DFT results

With r2SCAN+rVV10, we obtain for LaMnInTe3 in Pnma a magnetic moment per atom of 0.0 Bohr magnetons per atom.
With r2SCAN, we obtain for Al3B in R-3m a mass per unit volume of 2.83 g/cm3, a ΔE vs. competing phases of 43 meV/atom, a cohesive energy of the solid of 4.22 eV atom⁻¹ and a total density of states (TDOS) at EF of 0.24 per eV per atom.